{"compound": "K2Ba2BiSb", "space_group": "No. 115", "system": "-1.5% biaxial strain in the (100) plane", "method": "r2SCAN meta-GGA", "total (electronic + ionic) dielectric constant": 9.0}
{"compound": "LuMnF5", "space_group": "No. 15", "method": "r²SCAN+U shifted to the HSE06 gap", "static refractive index n(0)": 1.47, "ε∞": 2.15, "refractive index at a wavelength of 589 nm": 1.48, "double refraction at long wavelengths": 0.021, "birefringence at 589 nm": 0.022, "Abbe's number": 78}
{"compound": "CaZn3V2O8", "space_group": "R-3m", "method": "DFT (PBEsol)", "atomic volume [Å³ per atom]": 11.1}
{"compound": "TlAgS3", "space_group": "No. 62", "method": "r²SCAN+rVV10", "6s-projected electron count per Tl site in the occupied bands": 1.9, "VBM-referenced center of mass of the occupied Tl 6s partial DOS [eV]": -4.73, "6p-projected electron count per Tl site in the occupied bands": 1.0, "4d-projected electron count per Ag site in the occupied bands": 9.8, "VBM-referenced center of mass of the occupied Ag 4d partial DOS [eV]": -3.79, "3p-projected electron count per S site in the occupied bands": 4.3}
{"compound": "TaNb4Se2S2", "space_group": "No. 12", "method": "r2SCAN meta-GGA", "orbital-resolved DOS at EF for Ta 5d (eV⁻¹ per Ta atom)": 0.33, "orbital-resolved DOS at EF for Nb 4d (eV⁻¹ per Nb atom)": 0.76, "orbital-resolved DOS at EF for Se 4p (eV⁻¹ per Se atom)": 0.11, "orbital-resolved DOS at EF for S 3p (eV⁻¹ per S atom)": 0.097}
{"compound": "HfCuAl5", "space_group": "No. 123", "method": "r2SCAN meta-GGA", "unsigned quadrupole coupling constant (QCC) of Cu [MHz]": 10.7, "highest nuclear quadrupole resonance frequency of copper [MHz]": 5.33}
{"compound": "CsLiFeCl4", "space_group": "No. 2", "method": "HSE06 hybrid DFT", "max. abs. magnetic moment per Fe atom (within atomic spheres) [μ_B]": 3.56}
{"compound": "V2Fe", "space_group": "Fmmm", "method": "DFT (PBEsol)", "atomic volume [Å³ per atom]": 11.9}
{"compound": "InTaS2", "space_group": "No. 194", "method": "r2SCAN meta-GGA", "r.m.s. velocity on the Fermi surface [10⁵ m/s]": 4.28, "plasma energy along the a direction [eV]": 3.21, "ωp,b [eV]": 3.21, "plasma frequency for light polarized along c [eV]": 2.44}
{"compound": "a-Si0.6Er0.4O1.8/monolayer MoS2 interface", "method": "dielectric-dependent PBE0", "remark": "a learned potential made the glass; this method failed its lab check; 4f levels left out", "theoretical dielectric film band gap (Eg) [eV]": 7.479}
{"compound": "ScIn3S6", "space_group": "No. 141", "method": "r²SCAN+rVV10", "atomic volume [Å³ per atom]": 23.4}
{"compound": "wurtzite BAs", "space_group": "P63mc", "system": "at 16 GPa", "method": "r2SCAN meta-GGA", "lowest q = 0 optical phonon frequency ν_opt (minus sign if imaginary) [cm⁻¹]": 135.4, "lattice thermal conductivity (κxx + κyy + κzz)/3 at 300 K [W/m-K]": 1201, "κ_lat ⊥ c at 300 K [W/m-K]": 1280, "κL along the c axis at 300 K [W/m-K]": 1044, "average κL at 300 K (isotopically pure) [W/m-K]": 1376, "expt.": "BAs (zincblende, F-43m): thermal conductivity = 1000 W/(m K) (single crystal, grown by CVT with NH4I); BAs (zincblende, F-43m) at ambient pressure: thermal conductivity = 1300 W/(m K) (single crystal, 298 K, nearly defect-free), thermal conductivity = 11.4 W/(cm K)"}
{"compound": "LiC5O4NH8", "space_group": "No. 1", "method": "DD-r²SCANH", "DD-r²SCANH direct–fundamental gap difference Eg,dir − Eg [eV]": 0.00}
{"compound": "C4N5S3", "space_group": "No. 2", "system": "at 4.5 GPa", "method": "HSE06+D3(BJ)", "DOS near EF (about ±0.4 eV) [states/eV per atom]": 0.113}
{"compound": "TlInP2Se6", "space_group": "No. 2", "system": "on the r2SCAN+rVV10 structure", "method": "HSE06 with spin-orbit coupling", "theoretical Eg [eV]": 2.15}
{"compound": "monoclinic HfO2", "space_group": "No. 14", "system": "defect pair of a substitutional Ca impurity at the Hf site and a substitutional Nb impurity at the Hf site (Ca_{Hf}–Nb_{Hf})", "method": "HSE06 hybrid DFT", "double acceptor level (-2/-1) above Ev [eV]": 4.28, "double acceptor level (-2/-1) below Ec [eV]": 1.41, "triple acceptor level (-3/-2) above Ev [eV]": 5.04, "triple acceptor level (-3/-2) below Ec [eV]": 0.64}
{"compound": "Na2HfCl6", "space_group": "No. 148", "method": "r²SCAN+rVV10", "atomic volume [Å³ per atom]": 25.3}
{"compound": "CuMnTeO5F", "space_group": "Pna21", "system": "transition: Néel", "method": "HSE06 fit to orders, Monte Carlo", "T_N from exchange constants fitted to HSE06 energies of spin configurations [K]": 44}
{"compound": "Sr2Pd5P2", "space_group": "No. 123", "method": "r2SCAN meta-GGA", "hyperbolic spectral bandwidth Δ(ħω) [eV]": 0.00, "mean interband ε″ (800–2500 nm)": 33}
{"compound": "Pd15Cu4In", "space_group": "No. 123", "method": "r2SCAN meta-GGA", "average Bader volume per Pd atom [Å³]": 15.4, "average Bader volume per Cu atom [Å³]": 11.2, "average Bader volume per In atom [Å³]": 14.2}
{"compound": "ZrFe5Si3", "space_group": "No. 123", "method": "r²SCAN+DMFT at 600 K with a fixed double counting", "percentage of magnetic-ion-derived states at the poorer edge of the DMFT gap Eg, reported as 0 if Eg is zero or set by a wide band [%]": 0.00, "mean persistent Fe moment (DMFT) [μ_B]": 1.04}
{"compound": "In(O2)F4", "space_group": "C2/m", "method": "r²SCAN+rVV10", "formation energy [eV atom⁻¹]": -1.63}
{"compound": "hexagonal WS2(0001)/cubic CdS(111)A", "method": "r²SCAN+rVV10 with HSE06 band edges", "VBO (WS2 relative to CdS) [eV]": 0.215, "CBO (WS2 relative to CdS) [eV]": -0.392}
{"compound": "CrPd5PtTe2", "space_group": "I4mm", "method": "r2SCAN meta-GGA", "site magnetic moment (max.) [μ_B]": 3.46, "Js [T]": 0.00, "magnitude of the spin polarization at the Fermi level [%]": 0.00, "energetic preference for ferromagnetism over the lowest-lying alternative ordering [meV per magnetic atom]": -70}
{"compound": "antifluorite Sr2Si", "system": "(111) slab", "method": "the study of adsorption in HSE06 (starting from r²SCAN's structures)", "HSE06 ΔE_ads(S) [eV]": -2.16}
{"compound": "AgScP2O7", "space_group": "No. 14", "method": "r2SCAN meta-GGA", "energy above hull (E_hull) [meV/atom]": 0.0, "atomisation energy per atom [eV atom⁻¹]": 5.57, "ρ [g/cc]": 3.87}
{"compound": "Fm-3m MgSe(100) on C2/m Ga2O3(100)", "method": "r²SCAN+rVV10 with HSE06 band edges", "VBO (MgSe relative to Ga2O3) [eV]": 2.66, "CBO (MgSe relative to Ga2O3) [eV]": 1.03}
{"compound": "Bi2GeO5", "space_group": "No. 15", "method": "r²SCAN shifted to the HSE06 gap", "RI at 589 nm (almost normal to the bc plane)": 2.21, "refractive index n along [010] at λ = 589 nm": 2.21, "589 nm refractive index for polarization 7° off the c-axis": 2.25}
{"compound": "ZrIrPdZn", "space_group": "No. 119", "method": "r2SCAN meta-GGA", "Fermi-level DOS including spin-orbit effects [per eV per atom]": 0.30}
{"compound": "1T-VS2", "system": "substitutional F impurity at the S site (F_{S}), 25% F", "method": "PBEsol+DMFT", "largest paramagnetic-state d-shell local moment at long times [μ_B]": 2.148, "max. d-shell μ_inst [μ_B]": 2.499}
{"compound": "GeSb2Te4", "space_group": "No. 160", "method": "r²SCAN+rVV10", "average self-force constant of Ge [N/m]": 64, "average self-force constant of Sb [N/m]": 68, "average self-force constant of Te [N/m]": 69}
{"compound": "KAsP2O8", "space_group": "No. 148", "method": "r2SCAN meta-GGA", "unsigned quadrupole coupling constant (QCC) of As [MHz]": 2.18, "highest nuclear quadrupole resonance frequency of arsenic [MHz]": 1.09, "phosphorus electric field gradient (Vzz) [×10²¹ V/m²]": -5.79, "EFG asymmetry parameter η at the P site": 0.00}